Gd2Zn2SbAsO2 [P4mm, no. 99] by r²SCAN -> electron DOS mass m_de 0.26 m₀, CB effective density of states at room temperature 3.3e+18 cm⁻³, energy difference from the first conduction band to the next with the same spin 0.10 eV, spin splitting between the conduction band edges 0.07 eV, hole effective mass m_p* 0.34 m₀, hole density-of-states effective mass 2.5 m₀